DFT results

Within r²SCAN, ClIn in P4/nmm, #129 is found to have a net magnetic moment of 0.00 μB/formula unit.